First-principles data

Task: estimate the r²SCAN+rVV10 result for CePu2I6 (C2/m).
Answer: single-layer work function Φ 3.94 eV, net magnetisation M of the isolated layer 14 μB per formula unit, out-of-plane distance between a layer's outermost nuclei 4.52 Å, interlayer spacing in the crystal 7.48 Å and closest interlayer contact distance 4.19 Å

When CaC2 (I4/mmm) is measured, the size of the birefringence is 0.05 (at 589 nm). When CaC2 (tetragonal, I4/mmm) is measured, the refractive index is 1.75 (at 589 nm, single value).
Q: What does HSE give for CaC2-III?
A: The electronic part of the relative permittivity (ε_el) is 3.52, the refr. index is 1.88, the n_max − n_min is 0.128, the electronic zero-frequency reflectivity R(0) is 0.093 and the electronic dipole polarizability is 5.28 Å³ per formula unit.

Task: estimate the HSE06+SOC result for valence-band holes in Na3LiP2O7 (C222_1) (remark: The holes are so heavy that they may hop rather than move in bands, which the calculation assumes).
Answer: thermoelectric power at 600 K and a carrier density of 1e+18 cm⁻³ 816 μV/K, thermoelectric power at 600 K and a carrier density of 1e+19 cm⁻³ 618 μV/K, thermoelectric power at 600 K and a carrier density of 1e+20 cm⁻³ 420 μV/K and thermoelectric power at 600 K and a carrier density of 1e+21 cm⁻³ 224 μV/K

Q: What does r²SCAN give for TaZn2Al (P4/mmm)?
A: The plasma frequency is 5.27 eV, the √⟨v_F²⟩ is 8.78 ×10⁵ m/s, the ρ_0λ product is 16.7 ×10⁻¹⁶ Ω m², the lowest plasma frequency ω_p is 5.17 eV, the largest intraband plasma frequency is 5.32 eV and the product of bulk resistivity and mean free path (ρ_0λ) along the optimal axis is 16.5 ×10⁻¹⁶ Ω m².

Task: estimate the HSE06 with spin-orbit coupling result for CaO2 (I4/mmm).
Answer: energy gap E_g from HSE06 with spin-orbit interaction 5.07 eV and topological energy gap from the HSE06 hybrid functional 0.00 eV

Q: What does r²SCAN+rVV10 give for Ba2Bi2O2S3 (C2/m) (at a temperature of 300 K)?
A: The 3rd-order/2nd-order force ratio in percent for thermal displacements with classical statistics is 19, the four-phonon percentage of the total scattering rate of heat-carrying phonons is 13 and the 100 × κ_C/(κ_P + κ_C) is 12.

Task: estimate the r²SCAN result for Ag5Mg3 (C2/m).
Answer: average nearest-neighbor distance at the 12-coordinate Mg site 2.936 Å

Task: estimate the r²SCAN result for BiMgZnO4 (Imma).
Answer: cell volume per atom 13 Å^3/atom

Task: estimate the r²SCAN result for NbAl3CN3 (P3m1).
Answer: cell volume per atom 9 Å^3/atom

Q: What does r²SCAN+rVV10 give for Rb3NaS2 (Ibam)?
A: The occupation n_4p per Rb atom is 6.0, the band center ε_4p − E_VBM of occupied Rb states is -10.76 eV, the occupation n_3p per S atom is 5.4 and the band center ε_3p − E_VBM of occupied S states is -0.42 eV.

Task: estimate the DFT-LDA result for CoPtPd2Si4 (Pm).
Answer: density of states N(E) averaged over approximately E_F ± 0.2 eV 0.268 states/eV per atom

Q: What does r²SCAN give for Sc4MgCu2Au (R-3m)?
A: The reflectance at a wavelength of 450 nm is 41 %, the reflectance at a wavelength of 550 nm is 47 %, the reflectance at a wavelength of 633 nm is 48 % and the reflectance at a wavelength of 650 nm is 49 %.